Calculated properties

| crystal | symmetry | system | theory | remark | result |
|---|---|---|---|---|---|
| La<sub>3</sub>NbN<sub>4</sub> | Pmn2<sub>1</sub> | - | r²SCAN | - | field gradient Vzz (Nb) 11.4 ×10²¹ V/m²; field gradient's asymmetry (Nb) 0.12; quadrupole coupling size (Nb) 88.6 MHz; highest NQR line (Nb) 14.7 MHz |
| CdMoTeO6 | P-421m | Cd on Te's site | r2SCAN+rVV10 with HSE06 band edges | - | transition level above valence band (+2/+1) 0.75 eV; transition level below conduction band (+2/+1) 3.57 eV; transition level above valence band (+1/0) 1.53 eV; transition level below conduction band (+1/0) 2.79 eV; transition level above valence band (0/-2) 1.72 eV; transition level below conduction band (0/-2) 2.60 eV |
| a-ZnO-In<sub>2</sub>O<sub>3</sub>-SnO<sub>2</sub>-SiO<sub>2</sub> (molar ratio 59.8:14.9:17.2:8) | - | - | r²SCAN | a learned potential made the glass | static dielectric constant 13.643 |
| ZnNiAlO<sub>4</sub> | C2/c | T = 600 K | r2SCAN+U | - | frequency below which heat is carried (50%) 89 cm-1; frequency below which heat is carried (90%) 254 cm-1 |
| MgRh<sub>5</sub>Al<sub>4</sub> | P4/mmm | - | r²SCAN | - | plasma frequency 4.43 eV; rms Fermi velocity 8.48 ×10⁵ m/s; resistivity times mean free path 23.6 ×10⁻¹⁶ Ω m²; lowest plasma frequency 4.03 eV; highest plasma frequency 4.61 eV; resistivity times mean free path along best axis 21.9 ×10⁻¹⁶ Ω m² |
| K<sub>3</sub>YI<sub>6</sub> | R-3 | - | r²SCAN | doubtful | mean electron mass 2.98 m_e |
| Sr<sub>3</sub>SnS<sub>4</sub> | Pmmm | - | r2SCAN+rVV10 shifted to the HSE06 gap | - | calculated onset above band gap 0.23 eV; onset of direct absorption at 10 per μm 2.23 eV; direct absorption at 589 nm 0.00 per μm; efficiency of an ideal solar cell 0.5 μm thick by direct absorption 16.3 % |
| Bi2CuO4 | I4cm | - | r2SCAN+U | - | mean Bader charge (Bi) 1.80 e; mean Bader charge (Cu) 1.13 e; mean Bader charge (O) -1.18 e |
| Y<sub>3</sub>MnFe<sub>2</sub>C<sub>6</sub> | Amm2 | - | r²SCAN | - | shear modulus 99 GPa; Young's modulus 244 GPa |
| MgCuO2 | I4_1/amd | - | r²SCAN | - | net moment 0.00 μB/atom |
| Hf<sub>3</sub>VRu<sub>4</sub> | P4/mmm | - | r²SCAN | - | net moment 0.00 μB/atom |
| Ga4Al3PAs6 | R3m | - | r2SCAN-L | doubtful: it includes the strain energy of another functional's geometry | energy of formation -0.51 eV/atom |